AlB2-type TiB2 (space group P6/mmm), at 600 K by DFT-r2SCAN → cubic-to-harmonic force ratio in percent at classical thermal displacements 16, % of heat-carrying phonon scattering from 4ph processes 3, off-diagonal contribution to lattice thermal conductivity in percent 0.00
augelite Al<sub>2</sub>PO<sub>7</sub>H<sub>3</sub> by DFT-r2SCAN (remark: has imaginary modes) → lowest phonon frequency ω<sub>min</sub> (imaginary shown as negative) -47 1/cm, highest lattice vibrational frequency 3729 1/cm, ω<sub>LO</sub>,max at Γ 3729 1/cm